Calculated properties

crystal & space group & functional & result \\
\hline
ordered Cd$_{0.25}$Mg$_{0.75}$Se & No. 8 & GGA-PBEsol & unit cell volume 426.6 Å³; number of atoms in the cell 16 \\
ZnV$_{2}$O$_{6}$ & No. 5 & MACE-MPA-0 (machine-learned potential) & unit cell volume (Z = 2) 269.1 Å³ \\
NiPt2 & Pnma & r²SCAN & unit cell volume (Z = 4) 168.0 Å³; volume per atom 14.00 Å³ \\
AlNb$_{2}$O$_{6}$ & No. 136 & GGA-PBEsol & unit cell volume 192.1 Å³; number of atoms in the cell 18 \\
ScIr3B2 & P6/mmm & r²SCAN & unit cell volume (6 atoms) 77.09 Å³; volume per atom 12.85 Å³ \\
cubic GeTe & No. 225 & CHGNet 0.3.0 (machine-learned potential) & unit cell volume 217.3 Å³; number of atoms in the cell 8; volume per atom 27.16 Å³ \\
NbWS$_{2}$Te$_{2}$ & No. 8 & r2SCAN+D3(BJ) & unit cell volume 263.1 Å³; number of formula units Z 2; volume per atom 21.93 Å³ \\
Ti$_{2}$Mo$_{6}$Al & No. 164 & r²SCAN & unit cell volume (9 atoms) 141.0 Å³ \\